Simulation summary

[r2SCAN with HSE06 band edges] monoclinic AuSbO3 [C2/m], antimony-site magnesium (MgSb), chemical potential limit: equilibrium with host decomposition phases (remark: further charges may be stable; The perfect crystal gains by a distortion that a defect or a carrier set off in another calculation, so it is probably unstable at 0 K, and these numbers are for the undistorted form): defect formation energy ΔH_D,q (q = 0, E_F = E_V) = 4.49 eV
[DFT-PBEsol] orthorhombic BeZnS2(010) slab [Pmn21], film thickness 7.2 Å: surface electron affinity (EA) = 3.07 eV